Simulation summary

[r²SCAN] ScIr2 (space group P63/mmc): cell volume V (12 atoms) = 198.1 Å³
[PBEsol] Sr4AgLi3As4 (space group I-42m): cell volume V = 552.1 Å³, number of atoms in the cell = 24
[PET-OMAD-S (machine-learned potential)] ScPd2Ga (space group Fm-3m): cell volume V = 249.2 Å³, number of formula units Z = 4, volume per atom = 15.57 Å³
[r2SCAN+D4] LBO (LiB3O5) (space group Pna21): cell volume V (36 atoms) = 316.4 Å³, volume per atom = 8.790 Å³
[r2SCAN-L] Ga4Ru2TaTi (space group P4mm): cell volume V (Z = 1) = 127.6 Å³
[PBEsol] tetragonal BiOBr: cell volume V = 126.7 Å³, number of formula units Z = 2, volume per atom = 21.11 Å³
[PBEsol] GaAlMn2Ir2Fe2 (space group P-4m2): cell volume V = 102.8 Å³, number of formula units Z = 1
[SevenNet-0 (machine-learned potential)] Ti2HfSiO8 (space group Imm2): cell volume V = 251.5 Å³, number of atoms in the cell = 24
[PBEsol] Zn2PdBa (space group R-3m): cell volume V (hexagonal axes) = 279.3 Å³, number of atoms in the cell = 12
[PET-MAD-S 1.6+D3(BJ) (machine-learned potential)] Sn2SrCs2Se2S2 (space group C2/m): cell volume V = 593.7 Å³, number of formula units Z = 2
[HSE06] CsSnFBr2 (space group P21/m): cell volume V = 331.5 Å³, number of atoms in the cell = 10, volume per atom = 33.15 Å³
[r2SCAN+U] Ti6MnTeO16 (space group Pmmm): cell volume V = 256.8 Å³, number of atoms in the cell = 24, volume per atom = 10.70 Å³